Calculated properties

monoclinic InSbSe in #6 | the RPA on parting layers (on PBEsol's orbitals, with r2SCAN+rVV10's spacing and relaxation) | ACFDT-RPA exfoliation energy E<sub>exf</sub> 16.0 meV Å⁻²